Calculated properties

Compound  Space group  Theory  Lowest frequency of the zone-centre optic modes and the cell-doubling phonons, calculated with PBEsol [cm⁻¹]
CsNdHgSe3  Cmcm  PBEsol  14